{"formula": "Cu2MnTlF7", "sg": "C2/c", "xc": "r2SCAN meta-GGA", "magnetic moment [μB per formula unit]": 0.00}